DFT results

We ran r2SCAN on In6Bi in #148 and found that its C_abs/V of a small sphere in water (400–700 nm) is 5.6 μm²/μm³ and its C_abs/V of a small sphere in water (700–1350 nm) is 1.5 μm²/μm³.